DFT results

[DFT (LDA)] PbZnTe2 [No. 156]: unit cell volume (8 atoms) = 241.1 Å³
[DFT-r2SCAN] IrPd12Pt12Cu7 [No. 221]: volume of the unit cell = 459.2 Å³, number of atoms in the cell = 32
[PET-OMat-S (machine-learned potential)] PbBPO5 [P3121]: cell volume V = 294.9 Å³, number of atoms in the cell = 24
[DFT (LDA)] ordered MgS0.6Se0.4 [No. 160]: conventional cell volume (hexagonal axes) = 712.9 Å³, number of atoms in the cell = 30
[AM05] Ba4SbBiO [I4mm]: cell volume V = 508.1 Å³, number of atoms in the cell = 14
[DFT-r2SCAN] Pd2AlO6 [No. 65]: unit cell volume (Z = 4) = 363.6 Å³, volume per atom = 10.10 Å³
[DFT-r2SCAN] GdPd2Al3 [No. 191]: unit cell volume = 105.8 Å³, number of atoms in the cell = 6
[DFT-r2SCAN] KBa7Hf8N16 [R-3m]: cell volume V (hexagonal axes, 96 atoms) = 1485 Å³